First-principles data

When orthorhombic YZn$_{10}$Al$_2$ (space group No. 69) is calculated with DFT-r2SCAN, the phonon-limited resistivity at 300 K along the best direction in r2SCAN is 14.24 μΩ cm.